Calculated properties

r2SCAN gives tetragonal Rh6IrPt [P4/mmm] a bulk modulus of 293 GPa. r2SCAN predicts that a (20-21)-oriented surface of AlB2-type uranium diboride has a work function of 3.30 eV. In the lab, UB2 (P6/mmm) shows a work function of 3.3 eV (thermionic emission). r2SCAN gives hexagonal Nb4AuC2Se [P-6m2] a field gradient's asymmetry (C) of 0.00, a field gradient Vzz (Se) of 10.2 ×10²¹ V/m² and a field gradient's asymmetry (Se) of 0.00. vdW-DF-cx gives YAlO3 [Pnma] a formation energy of -3.52 eV per atom. In the lab, YAlO3 (Pnma) shows a formation enthalpy of -1813.4 kJ/mol (perovskite, 298 K). r2SCAN predicts that hexagonal KAu5 [P6/mmm] has a plasma energy (a) of 4.9 eV and a plasma energy (c) of 6.8 eV. r2SCAN+rVV10 gives orthorhombic RbTl2Sn2Cl7 [Imm2] a field gradient Vzz (Rb) of -2.34 ×10²¹ V/m², a field gradient's asymmetry (Rb) of 0.01, a quadrupole coupling size (Rb) of 7.57 MHz, a highest NQR line (Rb) of 3.78 MHz, a field gradient Vzz (Tl) of -7.41 ×10²¹ V/m² and a field gradient's asymmetry (Tl) of 0.87. r2SCAN+rVV10 gives tetragonal Ag2MgSiTe4 [I-42m] a bulk modulus of 46 GPa. r2SCAN gives cubic Fr2KSmF6 [Fm-3m] a mean electron effective mass of 0.43 electron masses. r2SCAN predicts that cubic ScPd2Zn [Fm-3m] has a unscreened plasma energy of free electrons of 6.67 eV, a lowest plasmon of 11.95 eV, a plasmonic quality −ε1/ε2 at 633 nm of 0.26, a sunlight absorbed by an opaque piece of 36 %, a daylight through a 10 nm film of 46 % and a mean interband ε2 from 800 to 2500 nm of 12. HSE06 + SOC gives CuHgInTe3 [Cm] an electron mass in the lightest direction of 0.048 m_e, an electron mass in the heaviest direction of 0.057 m_e, an electron density of states mass of 0.046 m_e, an effective density of conduction states at 300 K of 2.5e+17 per cm³, a hole mass of 0.38 m_e and a hole mass in the lightest direction of 0.24 m_e. G0W0 from r2SCAN gives orthorhombic zinc silicon nitride (start: r²SCAN) a least direct gap by G0W0 from r2SCAN of 5.59 eV and an excess of the least direct gap over the band gap by G0W0 from r2SCAN of 0.31 eV. r2SCAN predicts that monoclinic Zr6Pd5Au [C2/m] has a permittivity at 633 nm (ε1) of -8.1 and a permittivity at 633 nm (ε2) of 12. HSE06 gives a nitrogen–vacancy defect pair (N_O–V_O) in m-zirconium dioxide (remark: N_O–v_O(+6) may not be converged) a metastable transition level above valence band (+6/+5) of 1.35 eV and a metastable transition level below conduction band (+6/+5) of 3.86 eV. MACE-MPA-0 (machine-learned potential) predicts that orthorhombic TaNb2Cr4Mo [Pmmm] has a shear modulus (Hill average) of 79.05 GPa, a Young's modulus (Hill average) of 213.5 GPa, a Poisson's ratio (Hill average) of 0.351, a longitudinal speed of sound in a polycrystal of 6.038 km/s, a transverse speed of sound in a polycrystal of 2.896 km/s and an elastic Debye temperature of 395.1 K. r2SCAN+rVV10 gives Mn3CrSe8 [R-3m] a volume of 21.4 Å³ per atom. r2SCAN+U predicts that orthorhombic thulium orthoferrite [Pnma] (T/K = 300) has a median free path (heat carriers) of 51 nm, a median speed (heat carriers) of 2.9 km/s and a median lifetime (heat carriers) of 14 ps. r2SCAN+rVV10 predicts that rhombohedral NiPtTe2 [R3m] has a states at Fermi level with spin-orbit coupling of 0.48 per eV per atom. r2SCAN gives tetragonal CaPd6Bi [P4/mmm] an interband ε2 (3 eV) of 10 and an interband ε2 (5 eV) of 6.3. PBEsol gives La2VAlO6 [P4/mmm] a net magnetic moment of 0.20 μB per atom. r2SCAN predicts that LiSnAs [R-3m] (-2% biaxial strain in the (10-10) plane) has an energy relative to the unstrained cell of 4.595 meV/atom and a mean in-plane stress, positive in tension of -1.737 GPa. r2SCAN gives Cs2BaCaZnSe4 [Cm] (+3% biaxial strain in the (010) plane) a volume of 38.2 Å³ per atom. r2SCAN gives Sc2PtGe [P21/m] an elastic constant (C46) of 3.7 GPa. r2SCAN predicts that monoclinic ZnScNb2N5 [Cm] has a formation energy of -1.09 eV per atom. HSE06 gives triclinic TmMoO4Br [P-1] (remark: 4f levels left out) a calculated band gap of 2.97 eV. r2SCAN+D3(BJ) gives triclinic C4H8N10S8 [P-1] (remark: doubtful) a hole mass (harmonic mean over directions) of 2.370 m_e. Boltzmann equation in r2SCAN predicts that trigonal CsAs3O8 [P-3] has a share of the lattice thermal conductivity that is tunnelling between modes at 300 K by the Boltzmann equation in r2SCAN of 8.08 %, a ratio of the best direction's lattice thermal conductivity to the worst's at 300 K by the Boltzmann equation in r2SCAN of 3.01, a lattice thermal conductivity in its worst direction at 300 K by the Boltzmann equation in r2SCAN of 1.05 W/(m K), a mean width of the phonons, as a share of their frequency, at 300 K by the Boltzmann equation in r2SCAN of 2.21 %, a mean lattice thermal conductivity at 300 K by the Boltzmann equation in r2SCAN of 2.45 W/(m K) and a mean lattice thermal conductivity in r2SCAN at 300 K in grains of 20 nm of 1.56 W/(m K). r2SCAN+rVV10 predicts that amorphous Al50Si50 oxynitride with 38% N (remark: a learned potential made the glass; this method failed its lab check; its conductivities tend to be low) has a Allen-Feldman thermal conductivity (100 K) of 0.501 W/(m K), a Allen-Feldman thermal conductivity (150 K) of 0.783 W/(m K), a Allen-Feldman thermal conductivity (200 K) of 0.995 W/(m K), a Allen-Feldman thermal conductivity (250 K) of 1.15 W/(m K), a Allen-Feldman thermal conductivity (400 K) of 1.42 W/(m K) and a Allen-Feldman thermal conductivity (500 K) of 1.51 W/(m K). r2SCAN gives BaRh2In2 [I4/mmm] a colour CIELAB (L*) of 78, a colour CIELAB (a*) of -3, a colour CIELAB (b*) of 0.00 and a colour CIELAB (C*) of 3. HSE06 gives tetragonal BaSr2CaO4 [P4/mmm] a mean electron effective mass of 0.52 electron masses. r2SCAN gives trigonal K2LiCrH6 [P-3m1] a Curie Weiss temperature of -11 K. r2SCAN predicts that tetragonal Sr4V3O10 [I4/mmm] has a bulk modulus of 169 GPa. r2SCAN+U predicts that triclinic FeSn2V3(PO4)6 [P1] has a nearest neighbours (P–O) of 1.51 Å, a nearest neighbours (V–O) of 1.80 Å, a nearest neighbours (Fe–O) of 1.91 Å and a nearest neighbours (Sn–O) of 2.20 Å.